[r2SCAN meta-GGA] Ba6KRb (P-6m2): unit cell volume = 567.3 Å³, number of formula units Z = 1, volume per atom = 70.91 Å³
[GGA-PBEsol] Nb2ZrCN2 (I4/mmm): volume of the conventional unit cell = 134.0 Å³, number of atoms in the cell = 12, volume per atom = 11.17 Å³
[HSE06+D3(BJ)] Ti2SnSe6 (P-3m1): conventional cell volume (9 atoms) = 197.0 Å³
[OFR2] IrPt2Cu (Pmmm): unit cell volume (Z = 1) = 56.21 Å³, volume per atom = 14.05 Å³
[r²SCAN+D3(BJ)-ATM] RbBrF6 (R-3m): volume of the unit cell (hexagonal axes) = 388.0 Å³, number of formula units Z = 3
[N12] Hf4Pt4AlInSb2 (I-4): cell volume V = 487.2 Å³, number of atoms in the cell = 24
[PET-OMAD-S+D3(BJ) (machine-learned potential)] Zn4HgCdS6 (P3m1): volume of the conventional unit cell (Z = 1) = 245.2 Å³
[GGA-PBEsol] FeTa6Sb2 (P-62m): unit cell volume (9 atoms) = 158.5 Å³
[DFT-LDA] Ge2Ga2Te5 (P-3m1): unit-cell volume (Z = 1) = 233.1 Å³
[r2SCAN meta-GGA] ScAuZnBa2O3 (P4/nmm): unit cell volume (16 atoms) = 302.2 Å³, volume per atom = 18.89 Å³
[r2SCAN meta-GGA] Cr4Al2Se9 (P-3c1): unit cell volume = 606.3 Å³, number of atoms in the cell = 30
[PET-OMat-S (machine-learned potential)] Nb3TaC2N2 (Cm): unit-cell volume = 208.8 Å³, number of atoms in the cell = 16
[r2SCAN meta-GGA] monazite-type CaSO4: unit-cell volume = 284.9 Å³, number of formula units Z = 4
[r²SCAN+rVV10] PbLiF3 (R3c): volume of the unit cell (hexagonal axes, 30 atoms) = 356.1 Å³
[EAM (force field)] Ta4Ti (Fmmm): conventional cell volume = 359.8 Å³, number of atoms in the cell = 20
[r²SCAN+rVV10] BSeCl (P63mc): unit cell volume (Z = 2) = 113.2 Å³
[r2SCAN meta-GGA] Zr4AlN2 (P63/mmc): unit cell volume (Z = 2) = 229.5 Å³, volume per atom = 16.39 Å³
[GGA-PBE] Ti3Hf3N8 (Imm2): cell volume V = 343.1 Å³, number of formula units Z = 2
[GGA-PBE] Sc2BC2 (I4/mmm): volume of the unit cell (Z = 2) = 118.7 Å³, volume per atom = 11.87 Å³
[GGA-PBEsol] LuAg7O12 (Im-3): cell volume (Z = 2) = 467.9 Å³
[HSE06 hybrid DFT] SnIn3Ni4Cu8 (I4mm): conventional cell volume = 438.7 Å³, number of formula units Z = 2
[r²SCAN+rVV10] InSiSe3 (C2/m): cell volume (Z = 4) = 657.4 Å³
[GGA-PBEsol] Au3Ag2Pd5Mg2 (C2/m): volume of the conventional unit cell (Z = 2) = 376.7 Å³
[r2SCAN meta-GGA] Bi2Ir (P21/c): volume of the unit cell (12 atoms) = 300.6 Å³
[GGA-PBEsol] Ni4CaGe6 (I-42m): volume of the conventional unit cell = 339.4 Å³, number of atoms in the cell = 22
[GGA-PBEsol] MgSr2BN3 (P4/mmm): volume of the unit cell = 109.1 Å³, number of formula units Z = 1
[PET-OMat-S (machine-learned potential)] Sn4RhIr (P4/mmm): volume of the conventional unit cell = 132.5 Å³, number of formula units Z = 1
[Stillinger-Weber (force field)] Cd3ZnS4 (P-43m): cell volume = 188.3 Å³, number of atoms in the cell = 8
[GGA-PBE] Al6Mn6Zr (Immm): unit cell volume (26 atoms) = 364.5 Å³
[DFT-LDA] Pd (Fm-3m): unit cell volume = 56.80 Å³, number of atoms in the cell = 4
[rev-vdW-DF2] BeBr2 (Ibam): conventional cell volume (Z = 4) = 312.3 Å³
[vdW-DF2] Pb2HfRuO6 (C2/m): unit cell volume = 286.7 Å³, number of formula units Z = 2, volume per atom = 14.33 Å³